First-principles data

Ba4N2HI (space group R-3m), +0.75% uniaxial strain along [0001] / r2SCAN / low-frequency dielectric constant: 56
RhPS (space group P2$_{1}$3) / r2SCAN / low-frequency dielectric constant: 18
Na2CuAsS4 (space group I-42m) / PBEsol (remark: doubtful) / low-frequency dielectric constant: 10
corundum-type In2O3 (space group R-3c) / PBEsol (remark: doubtful) / low-frequency dielectric constant: 13